Computed values

At the r²SCAN level, AgBSSe in I212121 shows a unit cell volume (16 atoms) of 280.6 Å³.

According to GGA-PBEsol, Al4GaN5 in R3m has a unit cell volume (hexagonal axes) of 319.8 Å³, a number of formula units Z of 3 and a volume per atom of 10.66 Å³.

According to OFR2, W2IrRh in Cmmm has a unit cell volume (8 atoms) of 117.3 Å³ and a volume per atom of 14.66 Å³.

According to MACE-MPA-0 (machine-learned potential), Ir2Pd2GeSi in P3m1 has a unit cell volume (6 atoms) of 91.15 Å³ and a volume per atom of 15.19 Å³.

At the HSE level, MgIn2HfO6 in R-3 shows a unit cell volume (hexagonal axes) of 371.1 Å³ and a number of atoms in the cell of 30.

According to r²SCAN+U, FeAuF4 in Pmna has a unit cell volume (12 atoms) of 184.7 Å³.

According to r²SCAN, TiNiIn2 in Cmcm has a unit cell volume (16 atoms) of 286.6 Å³.

At the revTPSS level, SnRuGe in F-43m shows a unit cell volume (12 atoms) of 224.9 Å³.

According to SevenNet-0 (machine-learned potential), K2Zn3Cd5P2As4 in Fmm2 has a unit cell volume of 1550 Å³ and a number of formula units Z of 4.

At the GGA-PBEsol level, cubic PbHfO3 in Pm-3m shows a unit cell volume of 69.90 Å³ and a number of atoms in the cell of 5.

At the r²SCAN level, Au4Cu3Zn in I4/mmm shows a unit cell volume of 236.5 Å³ and a number of atoms in the cell of 16.

According to HSE, TlZnScSe3 in Cmcm has a unit cell volume of 616.6 Å³ and a number of atoms in the cell of 24.

According to HSE, Ga3AlN2Sb2 in Cmm2 has a unit cell volume of 295.9 Å³, a number of formula units Z of 2 and a volume per atom of 18.49 Å³.

At the BLYP level, VCrRu2 in P4/mmm shows a unit cell volume (Z = 1) of 56.36 Å³.

According to r²SCAN, Cu24Al7Sb in Pm-3m has a unit cell volume (32 atoms) of 395.2 Å³.

At the r²SCAN+rVV10 level, Ba2PoO in P4/nmm shows a unit cell volume of 261.7 Å³ and a number of formula units Z of 2.